Cs3LaCe2Te6 in C2/m, monoclinic by HSE06 -> calculated E_g^dir 2.59 eV
TlMgF3 in Pm-3m by HSE06 -> calculated E_g^dir 5.40 eV, calculated band-gap energy (incl. SOC) 5.07 eV, ρ 6.83 g cm⁻³, E_hull (compound itself excluded from the hull) 16 meV/atom
SrMg2P2 in P-3m1 by r2SCANh -> calculated E_g^dir 3.11 eV, ρ 2.84 g cm⁻³, E_hull (compound itself excluded from the hull) -127 meV/atom
NiF3 in C2/m, monoclinic by HSE06 -> calculated E_g^dir 3.08 eV
Ba2AmWO6 in C2/m, monoclinic by r2SCAN+U -> calculated E_g^dir 0.41 eV, calculated band-gap energy (incl. SOC) 0.15 eV
SrMoF6 in R-3, rhombohedral by r2SCAN+U -> calculated E_g^dir 2.02 eV
KFeAlF6 in C2/c, monoclinic by r2SCAN+U -> calculated E_g^dir 3.51 eV
Cs3DyEr2Se6 in C2/m, monoclinic by HSE06 (remark: 4f levels left out) -> calculated E_g^dir 3.06 eV
Rb2EuNb2O7 in I4/mmm, tetragonal by HSE06 -> calculated E_g^dir 0.30 eV
TlNpCl6 in P-31c, trigonal by HSE06 -> calculated E_g^dir 2.08 eV
Cu2FeAlO4 in P-3m1, trigonal by r2SCAN+U -> calculated E_g^dir 1.02 eV
Gd(C2O4)Cl·3H2O in P2_1/c, monoclinic by HSE06 -> calculated E_g^dir 5.08 eV